Calculated properties

formula, space group, system, theory, remark, magnetic moment [μB/atom]
SrAg₂SnO₄, Pbcm, -, r2SCAN, -, 0.00
MoCr22C6, Fm-3m, -, r2SCAN, -, 0.00
Yb2Fe17, P63/mmc, -, r2SCAN, -, 2.37
TaIrCoAl, R3m, -2% biaxial strain in the (110) plane, r2SCAN, -, 0.00
Hf₂Fe₂Ge₂C, C2/m, -, r2SCAN, -, 0.00
MnNi5Cu6, Immm, at 9 GPa, r2SCAN+rVV10, -, 0.48
EuZn, Pnma, cell parameters taken from EuAg, PBEsol, -, 3.64
ZnCoO₃, P1̄, -, r2SCAN+U, -, 0.00
Ti₅Ta₄W₂, P1̄, -, r2SCAN, -, 0.00
Zr₃O₂, R3̄c, -, r2SCAN, -, 0.00
Ba₂CuO₂F₂, I4/mmm, -, r2SCAN+U, -, 0.00
CdGa₄P₄S, R3m, -, r2SCAN, -, 0.00
PrNi5, P6/mmm, "+2.4% biaxial strain in the (0001) plane, other dimensions held", MGGAC, doubtful, 0.65
VPt₄SSe₉, P3m1, -, rev-vdW-DF2, -, 0.09
AcSbSe₃, P2₁/c, -, r2SCANh, -, 0.00
Y₂MnCo₃, R3̄m, -, PBEsol, -, 0.48
Na3U2VS6, C2/m, -, r2SCAN, -, 0.00
V₄WCr₃, Pmmm, -, r2SCAN, -, 0.20
Fe₄CoGa, P4/mmm, -, r2SCAN, -, 2.04
TiV5Ga2, P-4m2, -, r2SCAN, -, 0.19
Cs₂NaAgF₆, Fm3̄m, -, r2SCAN, -, 0.00
Nd11Au4In9, Cmmm, -, r2SCAN, 4f moments left out, 0.00
RbOsF₆, R3̄m, -, MS-B86bl, -, 0.38
KV5S8, Cm, -, r2SCAN, -, 0.14
PdPt₂Au, P2/m, -, r2SCAN, -, 0.00
RuOCl₂, Immm, -, r2SCAN+rVV10, -, 0.00
Mn3Pd4Ga, I4/mmm, -, r2SCAN, -, 0.58
Co₃Si, Fm3̄m, -, LAK, -, 1.21
TiVMnFe5, P4/mmm, -, r2SCAN, -, 1.35
Rb₅ZnGeBr₃, P4̄m2, -, r2SCAN, -, 0.00
Mn₃FeSn₂(PO₄)₆, P1, -, r2SCAN+U, -, 0.25
CeCoB₄, I4/mmm, -, r2SCAN, -, 0.07